Calculations on Ni4SeTe3 (R3m) with r2SCAN yield a cell volume (hexagonal axes) of 515.6 Å³ and a number of formula units Z of 3.